Calculated properties

* Hg₂TcI₈ in C2/m: r2SCAN+rVV10 atomic volume 38.5 Å3/atom